## Cs2Rb2(N3)3Br (Pn-3)
HSE06 hybrid DFT results
theoretical min. direct gap: 5.00 eV

## huntite-type YGa3(BO3)4 (R32, No. 155)
r2SCAN meta-GGA results
ΔHf: -2.60 eV atom⁻¹